DFT results

compound & symmetry & theory & remark & result \\
\hline
C17H15NO4 & P1, No. 1 & HSE06+D3 & - & volume of the unit cell 351.3 Å³; number of atoms in the cell 37 \\
BaHgO2 & R-3m, No. 166 & DFT (PBE) & - & volume of the unit cell (hexagonal axes) 293.9 Å³; number of formula units Z 3; volume per atom 24.49 Å³ \\
Zr2PI2 & P-3m1, No. 164 & r2SCAN+D4 & - & volume of the unit cell (Z = 1) 135.1 Å³ \\
NpAs2 & Cmce & DFT (r2SCAN) & - & volume of the unit cell 541.8 Å³; number of formula units Z 8 \\
monoclinic ZrO2 & P21/c & DFT (PBEsol) & - & volume of the unit cell (Z = 4) 138.6 Å³ \\
Ba2Mn2SbAsF2 & P4/nmm, No. 129 & DFT (r2SCAN) & - & volume of the unit cell (16 atoms) 372.3 Å³ \\
CaInAs & P63/mmc & MACE-MPA-0 (machine-learned potential) & - & volume of the unit cell 155.2 Å³; number of atoms in the cell 6 \\
V5Ge & P-62m, No. 189 & MACE-MPA-0 (machine-learned potential) & - & volume of the unit cell 81.80 Å³; number of atoms in the cell 6 \\
La2YGa3N6 & C2, No. 5 & hybrid DFT (HSE06) & - & volume of the unit cell 350.8 Å³; number of atoms in the cell 24; volume per atom 14.62 Å³ \\
C4H3Cl2NS & P21/c, No. 14 & r2SCAN+rVV10 & - & volume of the unit cell 616.9 Å³; number of atoms in the cell 44 \\
Pt3TeS2Se3 & Cm, No. 8 & HSE06+D3(BJ) & - & volume of the unit cell 343.7 Å³; number of formula units Z 2; volume per atom 19.09 Å³ \\
GeGaSbSe & P3m1 & r2SCAN+rVV10 & - & volume of the unit cell 109.2 Å³; number of atoms in the cell 4 \\
BeHgCdSe3 & Imm2, No. 44 & DFT (r2SCAN) & - & volume of the unit cell (12 atoms) 296.2 Å³ \\
Y3Fe2Au & P4/mmm, No. 123 & DFT (PBEsol) & doubtful: the cell's symmetry or starting geometry may have kept it from a lower structure & volume of the unit cell 122.2 Å³; number of formula units Z 1 \\
MoReTe4 & P-6m2, No. 187 & rev-vdW-DF2 & - & volume of the unit cell 153.0 Å³; number of formula units Z 1 \\
LaB6 & Pm-3m, No. 221 & r2SCAN+rVV10 & - & volume of the unit cell 71.33 Å³; number of atoms in the cell 7 \\
PbCl2-type BaBr2 & - & DFT (PBEsol) & - & volume of the unit cell 394.1 Å³; number of formula units Z 4 \\
KNbO2 & P63/mmc, No. 194 & r2SCANh & - & volume of the unit cell (8 atoms) 100.2 Å³ \\
RaNbO3 & P63/mmc, No. 194 & r2SCAN+rVV10 & - & volume of the unit cell (Z = 6) 436.2 Å³ \\
Na2Be2PAs & P-6m2, No. 187 & DFT (PBEsol) & - & volume of the unit cell 106.5 Å³; number of formula units Z 1; volume per atom 17.75 Å³ \\
BaCu & R-3m & r2SCAN+rVV10 & - & volume of the unit cell (hexagonal axes) 417.5 Å³; number of atoms in the cell 12; volume per atom 34.79 Å³ \\
CrCo4Ga3 & P4/mmm, No. 123 & DFT-LDA & - & volume of the unit cell 88.16 Å³; number of formula units Z 1 \\
Au2Ta2P3Cl3 & Amm2, No. 38 & DFT (PBEsol) & - & volume of the unit cell 371.8 Å³; number of atoms in the cell 20; volume per atom 18.59 Å³ \\
CdZnSeTe & R3m, No. 160 & DFT (PBEsol) & - & volume of the unit cell (hexagonal axes) 336.7 Å³; number of atoms in the cell 12 \\